| formula | symmetry | case | functional | share of the heat-carrying phonons' scattering that is by four-phonon collisions at 300 K by the Boltzmann equation in a learned potential [%] | free path beyond which half of the heat is carried at 300 K by the Boltzmann equation in a learned potential [nm] | lattice thermal conductivity along a at 300 K by the Boltzmann equation in a learned potential [W/(m K)] | lattice thermal conductivity along b at 300 K by the Boltzmann equation in a learned potential [W/(m K)] | lattice thermal conductivity along c at 300 K by the Boltzmann equation in a learned potential [W/(m K)] | mean lattice thermal conductivity in grains of 50 nm at 300 K by the Boltzmann equation in a learned potential [W/(m K)] |
|---|---|---|---|---|---|---|---|---|---|
| Cu$_6$In$_3$LuO$_{12}$Sc$_2$ | P-31m | temperature: 300, grain: 50 | Boltzmann equation in PET-MAD, on a structure that the potential relaxed and DFT didn't | 14.8 | 113.2 | 10.77 | 10.77 | 9.35 | 4.48 |